Simulation summary

- monoclinic Mn2NbV3O12 in No. 6: r2SCAN+U theoretical band gap 1.22 eV
- tetragonal RhPt6Cu in No. 123: DFT (r2SCAN) bulk modulus 253 GPa
- rhombohedral Zn4SeS3 in No. 160: DFT (r2SCAN) lattice vibrational free energy at 50 K 36 meV per atom, lattice vibrational free energy at 100 K 33 meV per atom, lattice vibrational free energy at 200 K 16 meV per atom, lattice vibrational free energy at 298 K -11 meV per atom, lattice vibrational free energy at 600 K -137 meV per atom, lattice vibrational free energy at 1000 K -362 meV per atom
- monoclinic HfTa5C6 in No. 12, substitutional manganese impurity at the tantalum site (site 3 of 3), 1 in every 15 substituted: DFT (r2SCAN) (remark: doubtful) substitution energy 2.24 eV
- cubic Ca4Rh in No. 221: DFT (r2SCAN) reflectivity (450 nm) 45 %, reflectivity (550 nm) 61 %, reflectivity (633 nm) 55 %, reflectivity (650 nm) 55 %
- rhombohedral ZnTiSb(PO4)3 in No. 161: r2SCAN shifted to the HSE06 gap refractive index for 589 nm light polarised normal to the c axis 1.99, real part of the refractive index for E ∥ c at 589 nm 2.21
- Nb-1212 (Sr2GdCu2NbO8) in No. 140: r2SCAN+U maximum spin moment within an atomic sphere 6.88 μB, average spin splitting within 1 eV below the valence band maximum 0.005 eV, avg. spin splitting (CBM to CBM + 1 eV) 0.00 eV, E(best non-AM order) − E(best AM order) 0.0 meV per magnetic atom
- monoclinic GeSSe in No. 14: DD-RSH-CAM theoretical band gap 3.46 eV